Compound, Space group, Method, Resistivity times mean free path along worst axis [×10⁻¹⁶ Ω m²]
Au3 La2 Pd1 Si4, "P-4m2, tetragonal", DFT (r2SCAN), 31.3
Ge1 La1 Pt2 Sb1, "P21/m, monoclinic", DFT (r2SCAN), 33.4